r2SCAN run on orthorhombic ReBiO₄ in Cmcm, no. 63 finished: NN Re–O separation = 1.86 angstrom, NN Bi–O separation = 2.26 angstrom
r2SCAN run on Ba3Cu2 in P4/mbm finished: dNN(Cu–Cu) = 2.45 angstrom, NN Ba–Cu separation = 3.41 angstrom
r2SCAN+U run on triclinic VGdO₃ in P1̄, no. 2 finished: NN V–O separation = 1.98 angstrom, NN Gd–O separation = 2.22 angstrom
r2SCAN run on monoclinic CsAsO₃ in P2₁/c, no. 14 finished: NN As–O separation = 1.64 angstrom, NN Cs–O separation = 3.07 angstrom
r2SCAN run on orthorhombic MgLa₂Sr in Immm, no. 71 finished: NN La–Mg separation = 3.43 angstrom, NN Sr–Mg separation = 3.54 angstrom
r2SCAN+rVV10 run on orthorhombic CaNaCs₂Br₅ in Cmc2₁, no. 36 finished: NN Na–Br separation = 2.73 angstrom, NN Ca–Br separation = 2.89 angstrom, NN Cs–Br separation = 3.45 angstrom
r2SCAN+U+rVV10 run on LiTl2MoCl6 in R-3m finished: NN Mo–Cl separation = 2.45 angstrom, NN Li–Cl separation = 2.46 angstrom, NN Tl–Cl separation = 3.44 angstrom
r2SCAN run on tetragonal Pd₁₂MgLa₃ in P4/mmm, no. 123 finished: NN Mg–Pd separation = 2.76 angstrom, dNN(Pd–Pd) = 2.76 angstrom, NN La–Pd separation = 2.94 angstrom
r2SCAN+rVV10 run on monoclinic In₂TlCs₃Br₆ in C2/m, no. 12 finished: NN In–Br separation = 3.33 angstrom, NN Tl–Br separation = 3.34 angstrom, NN Cs–Br separation = 3.56 angstrom
r2SCAN+rVV10 run on monoclinic GaAgGe₂Se₆ in Cc, no. 9 finished: NN Ge–Se separation = 2.34 angstrom, NN Ga–Se separation = 2.40 angstrom, NN Ag–Se separation = 2.68 angstrom
r2SCAN+rVV10 run on Sn4Se3S in P2/c finished: NN Sn–S separation = 2.78 angstrom, NN Sn–Se separation = 2.88 angstrom
r2SCAN run on rhombohedral BaCd₂As₂O₈ in R3̄, no. 148 finished: NN As–O separation = 1.66 angstrom, NN Cd–O separation = 2.25 angstrom, NN Ba–O separation = 2.95 angstrom
r2SCAN run on monoclinic AlAg₂F₆ in P2₁/c, no. 14 finished: NN Al–F separation = 1.80 angstrom, NN Ag–F separation = 2.22 angstrom
r2SCAN+U run on tetragonal NbTiO₄ in I4₁md, no. 109 finished: NN Nb–O separation = 1.93 angstrom, NN Ti–O separation = 1.99 angstrom
r2SCAN run on Sc6WSb2 in P-62m finished: NN Sc–W separation = 2.74 angstrom, NN Sc–Sb separation = 2.97 angstrom
r2SCAN+rVV10 run on tetragonal AcBa₄S₅ in I4/m, no. 87 finished: NN Ac–S separation = 3.03 angstrom, NN Ba–S separation = 3.15 angstrom